First-principles data

HgZnSe2 (Pmc21) by PET-OMat-S (machine-learned potential) -> volume of the unit cell 216.0 Å³, number of formula units Z 2
Ti6CO2 (P-31m) by PBEsol -> volume of the unit cell (9 atoms) 108.8 Å³, volume per atom 12.09 Å³
Ni$_{2}$AgPb (#225) by MACE-MPA-0 (machine-learned potential) -> volume of the unit cell 250.9 Å³, number of formula units Z 4
Ni$_3$PdFeCo$_3$ (P4mm, No. 99) by r2SCAN (remark: doubtful: the cell isn't fully relaxed) -> volume of the unit cell (8 atoms) 91.88 Å³
dilithium oxide (Pn$\bar{3}$m, No. 224) by PET-OMAD-S (machine-learned potential) -> volume of the unit cell 71.04 Å³, number of formula units Z 2, volume per atom 11.84 Å³
InC$_2$ (P$\bar{3}$, No. 147) by r²SCAN+rVV10 -> volume of the unit cell (Z = 24) 1100 Å³, volume per atom 15.28 Å³
AuNi$_4$Sc (F$\bar{4}$3m, No. 216) by r2SCAN -> volume of the unit cell 309.6 Å³, number of formula units Z 4
lutetium cobalt oxide perovskite by r2SCAN -> volume of the unit cell 198.2 Å³, number of formula units Z 4
aluminium by r2SCAN -> volume of the unit cell (4 atoms) 63.64 Å³
PdRbCsS$_2$ (Imm2, No. 44) by PBEsol -> volume of the unit cell (10 atoms) 268.9 Å³
HfLaBa$_2$O$_6$ (C2/m, No. 12) by PBEsol -> volume of the unit cell (20 atoms) 325.8 Å³
PbRb$_6$Br$_8$ (R$\bar{3}$, No. 148) by r²SCAN+rVV10 -> volume of the unit cell (hexagonal axes, Z = 3) 1719 Å³, volume per atom 38.21 Å³
Zn$_4$Pt$_5$Sc (P4/mmm, No. 123) by PET-OMAD-S (machine-learned potential) -> volume of the unit cell (Z = 1) 144.9 Å³
Pd$_2$TiSb (P4/mmm, No. 123) by HISS -> volume of the unit cell 65.47 Å³, number of atoms in the cell 4
lead scandium tantalum oxide (Pmm2, No. 25) by PBE -> volume of the unit cell (10 atoms) 141.9 Å³
kappa-phase Mo$_4$Hf$_9$S by r2SCAN -> volume of the unit cell (28 atoms) 552.7 Å³
C$_{14}$H$_{14}$O$_5$ (P$\bar{1}$, No. 2) by r²SCAN+rVV10 -> volume of the unit cell (Z = 2) 566.9 Å³, volume per atom 8.590 Å³
AlGa$_2$InO$_6$ (C2/c, No. 15) by r2SCAN -> volume of the unit cell (40 atoms) 441.2 Å³
TiW$_4$CN$_4$ (P3m1, No. 156) by PBE -> volume of the unit cell 103.2 Å³, number of atoms in the cell 10
VCa$_3$NaO$_6$ (R$\bar{3}$c, No. 167) by PBE+U -> volume of the unit cell (hexagonal axes) 818.4 Å³, number of formula units Z 6
Pb$_2$AcLiSe$_4$ (I4/mmm, No. 139) by SevenNet-l3i5 (machine-learned potential) -> volume of the unit cell (16 atoms) 467.1 Å³, volume per atom 29.19 Å³
Cu$_{12}$PtNi (P$\bar{1}$, No. 2) by r2SCAN -> volume of the unit cell 163.6 Å³, number of atoms in the cell 14
BiAuO(SO4) (Pbca) by r²SCAN+rVV10 -> volume of the unit cell (64 atoms) 1005 Å³
α-tellurium(IV) oxide by PBEsol -> volume of the unit cell 174.8 Å³, number of atoms in the cell 12, volume per atom 14.57 Å³